Computed values

Q: What does PET-OMat-S (machine-learned potential) give for the (100) surface of WMnNi2 (I4/mmm) (5.3 Å film)?
A: The surface energy is 2.64 J/m2.

Task: estimate the r²SCAN result for the (001) surface of Sc7GeS5 (Cmcm) (ending in half a plane of S over Sc, S and Sc).
Answer: surface energy 1.09 J/m2